the (001) TiMnSb surface in P4/nmm (t_film = 12.1 Å) was studied in PBEsol+DMFT (remark: doubtful: the k-mesh, or the interpolation on it, may be too coarse), where its γ equals 3.960 mJ/(mol K²).